DFT results

| Crystal | Space group | Case | Theory | Result | expt. |
|---|---|---|---|---|---|
| pyrochlore Pb₂Ir₂O₇ | - | - | r2SCAN | avg. Bader vol. (Pb) 16.4 Å3; avg. Bader vol. (Ir) 12.4 Å3; avg. Bader vol. (O) 11.1 Å3 | - |
| chalcopyrite zinc tin arsenide | - | on the r2SCAN+rVV10 structure | HSE06 with spin-orbit coupling | computed band gap 0.64 eV | band gap 0.7 eV |
| AlAs₀.₁₈₇₅P₀.₈₁₂₅/In₀.₁₂₅Ga₀.₈₇₅P (substrate: In₀.₁₂₅Ga₀.₈₇₅P(001)) | - | - | HSE06 + SOC | conduction-band offset (In₀.₁₂₅Ga₀.₈₇₅P minus AlAs₀.₁₈₇₅P₀.₈₁₂₅) 0.536 eV; valence-band offset (AlAs₀.₁₈₇₅P₀.₈₁₂₅ minus In₀.₁₂₅Ga₀.₈₇₅P) -0.471 eV; computed band gap of AlAs₀.₁₈₇₅P₀.₈₁₂₅ 2.133 eV; computed band gap of In₀.₁₂₅Ga₀.₈₇₅P 2.197 eV | - |
| BaLa₂Cr₂TiO₉ | No. 65 | - | r2SCAN | T_N 181 K; magnetic transition temperature (MFA) 339 K; θ_CW -393 K; total magnon bandwidth W_mag 62 meV; largest spin-wave velocity 27 km/s; lowest magnon velocity 13 km/s | - |
| Ag₅Cr₂Cl₁₂ | No. 12 | - | r2SCAN+U | avg. Bader charge (Ag) 0.68 e; avg. Bader charge (Cr) 1.66 e; avg. Bader charge (Cl) -0.56 e | - |
| delafossite CuGaO2 | R-3m | - | derived from AMSET without the carriers' screening of phonons (r2SCAN's bands fitted to HSE06's, with spin-orbit coupling), and from the phonons' Boltzmann equation (r2SCAN+rVV10) | dimensionless figure of merit at 600 K, optimized over hole concentration, with the phonon thermal conductivity scaled from 300 K 0.064 | - |
| CuSi₂P₃ | No. 9 | at 600 K | r2SCAN | cubic anharmonic force as a percentage of the harmonic force at classical thermal displacements 22; four-phonon scattering as a percentage of all scattering of heat-carrying phonons 9 | - |
| Hf₂ZrCoIr₂Al₃ | No. 38 | - | r2SCAN | volume dependence of the magnetic moment, ∂ln m/∂ln V 1.27; hydrostatic bulk modulus 165 GPa | - |